First-principles data

Formula	Symmetry	System	Theory	Result
Co5SiB2	I4/mcm, No. 140	(001) face	r2SCAN meta-GGA	surface formation energy 2.4 J/m2
Bi7O5F11	C2, No. 5	electrons	r2SCAN + spin-orbit coupling	(S²σ/τ)_max at T = 300 K 5.5 ×10¹⁰ W/(m K² s); (S²σ/τ)_max at T = 600 K 9.6 ×10¹⁰ W/(m K² s); (S²σ/τ)_max at T = 900 K 12 ×10¹⁰ W/(m K² s)